{"compound": "Mg4HfPt5", "space_group": "P4/mmm", "method": "r²SCAN", "number of 5d electrons per hafnium atom in filled states": 2.9, "centre of gravity of the occupied Hf 5d states with respect to the Fermi energy [eV]": -3.69, "number of 5d electrons per platinum atom in filled states": 9.3, "centre of gravity of the occupied Pt 5d states with respect to the Fermi energy [eV]": -3.56}
{"compound": "CaScHfIr2", "space_group": "I-4m2", "method": "r²SCAN", "number of 3d electrons per scandium atom in filled states": 1.9, "centre of gravity of the occupied Sc 3d states with respect to the Fermi energy [eV]": -2.24, "number of 5d electrons per hafnium atom in filled states": 3.0, "centre of gravity of the occupied Hf 5d states with respect to the Fermi energy [eV]": -2.46, "number of 5d electrons per iridium atom in filled states": 8.2, "centre of gravity of the occupied Ir 5d states with respect to the Fermi energy [eV]": -2.80}
{"compound": "La2TaNbN5", "space_group": "Cmc21", "method": "r²SCAN", "number of 4d electrons per niobium atom in filled states": 3.0, "centre of gravity of the occupied Nb 4d states with respect to the Fermi energy [eV]": -4.98, "number of 2p electrons per nitrogen atom in filled states": 4.0, "centre of gravity of the occupied N 2p states with respect to the Fermi energy [eV]": -4.14}
{"compound": "Cu2Au2Bi", "space_group": "P4/mbm", "method": "r²SCAN", "number of 3d electrons per copper atom in filled states": 9.8, "centre of gravity of the occupied Cu 3d states with respect to the Fermi energy [eV]": -2.63, "number of 5d electrons per gold atom in filled states": 9.7, "centre of gravity of the occupied Au 5d states with respect to the Fermi energy [eV]": -4.70, "number of 6s electrons per bismuth atom in filled states": 1.9, "centre of gravity of the occupied Bi 6s states with respect to the Fermi energy [eV]": -10.97}
{"compound": "YGeSe", "space_group": "P4/nmm", "method": "r²SCAN", "number of 4d electrons per yttrium atom in filled states": 1.9, "number of 4s electrons per germanium atom in filled states": 1.5, "centre of gravity of the occupied Ge 4s states with respect to the Fermi energy [eV]": -7.92, "number of 4p electrons per germanium atom in filled states": 2.7, "number of 4p electrons per selenium atom in filled states": 4.6, "centre of gravity of the occupied Se 4p states with respect to the Fermi energy [eV]": -2.95}
{"compound": "Zr2Ta3W", "space_group": "R-3m", "method": "r²SCAN", "number of 4d electrons per zirconium atom in filled states": 3.0, "centre of gravity of the occupied Zr 4d states with respect to the Fermi energy [eV]": -1.13, "number of 5d electrons per tantalum atom in filled states": 4.0, "centre of gravity of the occupied Ta 5d states with respect to the Fermi energy [eV]": -1.56, "number of 5d electrons per tungsten atom in filled states": 5.1, "centre of gravity of the occupied W 5d states with respect to the Fermi energy [eV]": -1.68}
{"compound": "Sr3IrGa3", "space_group": "C2/m", "method": "r²SCAN", "number of 5d electrons per iridium atom in filled states": 8.3, "centre of gravity of the occupied Ir 5d states with respect to the Fermi energy [eV]": -2.35, "number of 4s electrons per gallium atom in filled states": 1.4, "centre of gravity of the occupied Ga 4s states with respect to the Fermi energy [eV]": -6.08, "number of 4p electrons per gallium atom in filled states": 2.6, "centre of gravity of the occupied Ga 4p states with respect to the Fermi energy [eV]": -1.88}
{"compound": "Ni2Fe3Cr(PO4)6", "space_group": "R3", "method": "r²SCAN+U", "number of 3p electrons per phosphorus atom in filled states": 1.0, "band center ε_3p − E_VBM of occupied P states [eV]": -5.22, "number of 2p electrons per oxygen atom in filled states": 5.1, "band center ε_2p − E_VBM of occupied O states [eV]": -3.06}
{"compound": "RbV2O6H", "space_group": "C2/c", "method": "r²SCAN", "number of 4p electrons per rubidium atom in filled states": 6.0, "band center ε_4p − E_VBM of occupied Rb states [eV]": -8.13, "number of 3d electrons per vanadium atom in filled states": 2.9, "band center ε_3d − E_VBM of occupied V states [eV]": -2.74, "number of 2p electrons per oxygen atom in filled states": 4.8, "band center ε_2p − E_VBM of occupied O states [eV]": -1.76}
{"compound": "Ti4Mn3Ga", "space_group": "Pmmm", "method": "r²SCAN", "number of 3d electrons per titanium atom in filled states": 2.9, "centre of gravity of the occupied Ti 3d states with respect to the Fermi energy [eV]": -1.71, "number of 3d electrons per manganese atom in filled states": 5.9, "centre of gravity of the occupied Mn 3d states with respect to the Fermi energy [eV]": -1.92, "number of 4s electrons per gallium atom in filled states": 1.2, "centre of gravity of the occupied Ga 4s states with respect to the Fermi energy [eV]": -7.00}
{"compound": "FeNi2Cu", "space_group": "Pmmm", "method": "r²SCAN", "number of 3d electrons per iron atom in filled states": 6.6, "centre of gravity of the occupied Fe 3d states with respect to the Fermi energy [eV]": -3.40, "number of 3d electrons per nickel atom in filled states": 8.9, "centre of gravity of the occupied Ni 3d states with respect to the Fermi energy [eV]": -2.15, "number of 3d electrons per copper atom in filled states": 9.7, "centre of gravity of the occupied Cu 3d states with respect to the Fermi energy [eV]": -3.14}
{"compound": "Ca2RuB10", "space_group": "Pbam", "method": "r²SCAN", "number of 4d electrons per ruthenium atom in filled states": 7.1, "centre of gravity of the occupied Ru 4d states with respect to the Fermi energy [eV]": -2.14, "number of 2p electrons per boron atom in filled states": 2.6, "centre of gravity of the occupied B 2p states with respect to the Fermi energy [eV]": -4.08}
{"compound": "K3CdBr5", "space_group": "I4/mcm", "method": "r²SCAN+rVV10", "number of 3p electrons per potassium atom in filled states": 6.0, "band center ε_3p − E_VBM of occupied K states [eV]": -12.57, "number of 4d electrons per cadmium atom in filled states": 10, "band center ε_4d − E_VBM of occupied Cd states [eV]": -7.75, "number of 4p electrons per bromine atom in filled states": 5.7, "band center ε_4p − E_VBM of occupied Br states [eV]": -1.60}
{"compound": "Cs8Au4HBr3", "space_group": "R-3m", "method": "r²SCAN+rVV10", "number of 4p electrons per bromine atom in filled states": 5.8, "band center ε_4p − E_VBM of occupied Br states [eV]": -2.38}
{"compound": "Ce3HfO7", "space_group": "Cmcm", "method": "r²SCAN+U", "number of 2p electrons per oxygen atom in filled states": 4.8, "centre of gravity of the occupied O 2p states with respect to the Fermi energy [eV]": -3.95}
{"compound": "GeIrTe", "space_group": "P21/c", "method": "r²SCAN", "number of 5s electrons per tellurium atom in filled states": 1.8, "band center ε_5s − E_VBM of occupied Te states [eV]": -11.81, "number of 5p electrons per tellurium atom in filled states": 4.0, "band center ε_5p − E_VBM of occupied Te states [eV]": -3.63}
{"compound": "MnRh6Ir", "space_group": "P4/mmm", "method": "r²SCAN", "number of 3d electrons per manganese atom in filled states": 5.5, "centre of gravity of the occupied Mn 3d states with respect to the Fermi energy [eV]": -2.96, "number of 4d electrons per rhodium atom in filled states": 8.2, "centre of gravity of the occupied Rh 4d states with respect to the Fermi energy [eV]": -3.09, "number of 5d electrons per iridium atom in filled states": 7.8, "centre of gravity of the occupied Ir 5d states with respect to the Fermi energy [eV]": -3.78}
{"compound": "C18H12N2O2", "space_group": "P-1", "method": "r²SCAN+rVV10", "number of 2p electrons per nitrogen atom in filled states": 3.3, "band center ε_2p − E_VBM of occupied N states [eV]": -3.61}
{"compound": "Ca4YSe5", "space_group": "I4/m", "method": "r²SCAN+rVV10", "number of 4d electrons per yttrium atom in filled states": 2.1, "number of 4p electrons per selenium atom in filled states": 5.2, "centre of gravity of the occupied Se 4p states with respect to the Fermi energy [eV]": -4.53}
{"compound": "Yb2ScSbO6", "space_group": "P21/c", "method": "r²SCAN", "number of 5s electrons per antimony atom in filled states": 0.8, "centre of gravity of the occupied Sb 5s states with respect to the Fermi energy [eV]": -10.87, "number of 5p electrons per antimony atom in filled states": 1.1, "centre of gravity of the occupied Sb 5p states with respect to the Fermi energy [eV]": -8.46, "number of 2p electrons per oxygen atom in filled states": 5.0, "centre of gravity of the occupied O 2p states with respect to the Fermi energy [eV]": -6.18}
{"compound": "ordered Hg0.8Cd0.2S", "space_group": "P3m1", "method": "r²SCAN+rVV10", "number of 5d electrons per mercury atom in filled states": 10, "band center ε_5d − E_VBM of occupied Hg states [eV]": -6.49, "number of 4d electrons per cadmium atom in filled states": 10, "band center ε_4d − E_VBM of occupied Cd states [eV]": -8.09, "number of 3p electrons per sulfur atom in filled states": 5.1, "band center ε_3p − E_VBM of occupied S states [eV]": -2.71}
{"compound": "Ti6FeNi5", "space_group": "P2/m", "method": "r²SCAN", "number of 3d electrons per titanium atom in filled states": 2.9, "centre of gravity of the occupied Ti 3d states with respect to the Fermi energy [eV]": -2.21, "number of 3d electrons per iron atom in filled states": 6.9, "centre of gravity of the occupied Fe 3d states with respect to the Fermi energy [eV]": -2.01, "number of 3d electrons per nickel atom in filled states": 8.8, "centre of gravity of the occupied Ni 3d states with respect to the Fermi energy [eV]": -2.52}
{"compound": "Ag3ZrBr7", "space_group": "Cm", "method": "r²SCAN+rVV10", "number of 4d electrons per silver atom in filled states": 9.9, "band center ε_4d − E_VBM of occupied Ag states [eV]": -2.38, "number of 4d electrons per zirconium atom in filled states": 2.5, "number of 4p electrons per bromine atom in filled states": 5.4, "band center ε_4p − E_VBM of occupied Br states [eV]": -2.49}
{"compound": "BiSF", "space_group": "P63/mmc", "method": "r²SCAN", "number of 2p electrons per fluorine atom in filled states": 5.6, "band center ε_2p − E_VBM of occupied F states [eV]": -4.32}
{"compound": "CaAu3Ge2", "space_group": "C2/m", "method": "r²SCAN", "number of 5d electrons per gold atom in filled states": 9.7, "centre of gravity of the occupied Au 5d states with respect to the Fermi energy [eV]": -4.92, "number of 4s electrons per germanium atom in filled states": 1.7, "centre of gravity of the occupied Ge 4s states with respect to the Fermi energy [eV]": -8.71, "number of 4p electrons per germanium atom in filled states": 3.2, "centre of gravity of the occupied Ge 4p states with respect to the Fermi energy [eV]": -3.54}
{"compound": "ReOF4", "space_group": "C2/c", "method": "r²SCAN+rVV10", "number of 5d electrons per rhenium atom in filled states": 3.9, "band center ε_5d − E_VBM of occupied Re states [eV]": -6.23, "number of 2p electrons per oxygen atom in filled states": 4.3, "band center ε_2p − E_VBM of occupied O states [eV]": -5.06, "number of 2p electrons per fluorine atom in filled states": 5.5, "band center ε_2p − E_VBM of occupied F states [eV]": -5.09}
{"compound": "HfAlB4", "space_group": "P6/mmm", "method": "r²SCAN", "number of 5d electrons per hafnium atom in filled states": 3.0, "centre of gravity of the occupied Hf 5d states with respect to the Fermi energy [eV]": -3.72, "number of 3p electrons per aluminum atom in filled states": 1.4, "centre of gravity of the occupied Al 3p states with respect to the Fermi energy [eV]": -8.20, "number of 2p electrons per boron atom in filled states": 2.7, "centre of gravity of the occupied B 2p states with respect to the Fermi energy [eV]": -5.27}
{"compound": "BaCaSi2", "space_group": "Pmc21", "method": "r²SCAN", "number of 5p electrons per barium atom in filled states": 6.0, "centre of gravity of the occupied Ba 5p states with respect to the Fermi energy [eV]": -13.93, "number of 3p electrons per silicon atom in filled states": 3.6, "centre of gravity of the occupied Si 3p states with respect to the Fermi energy [eV]": -2.63}
{"compound": "C30H30Dy2N2O16", "space_group": "P-1", "method": "r²SCAN+rVV10", "number of 2p electrons per nitrogen atom in filled states": 2.9, "band center ε_2p − E_VBM of occupied N states [eV]": -3.90, "number of 1s electrons per hydrogen atom in filled states": 0.6, "band center ε_1s − E_VBM of occupied H states [eV]": -5.08, "number of 5d electrons per dysprosium atom in filled states": 1.1, "band center ε_5d − E_VBM of occupied Dy states [eV]": -3.51}
{"compound": "CaPtF6", "space_group": "C2/m", "method": "r²SCAN", "number of 5d electrons per platinum atom in filled states": 7.3, "band center ε_5d − E_VBM of occupied Pt states [eV]": -3.13, "number of 2p electrons per fluorine atom in filled states": 5.6, "band center ε_2p − E_VBM of occupied F states [eV]": -3.39}
{"compound": "SrPd2Au10", "space_group": "Fmmm", "method": "r²SCAN", "number of 4d electrons per palladium atom in filled states": 9.4, "centre of gravity of the occupied Pd 4d states with respect to the Fermi energy [eV]": -2.42, "number of 5d electrons per gold atom in filled states": 9.8, "centre of gravity of the occupied Au 5d states with respect to the Fermi energy [eV]": -4.10}
{"compound": "Fr2LiAmBr6", "space_group": "Fm-3m", "method": "r²SCAN+rVV10", "number of 6d electrons per americium atom in filled states": 2.0, "number of 5f electrons per americium atom in filled states": 6.3, "band center ε_5f − E_VBM of occupied Am states [eV]": -0.77, "number of 4p electrons per bromine atom in filled states": 5.5, "band center ε_4p − E_VBM of occupied Br states [eV]": -2.01}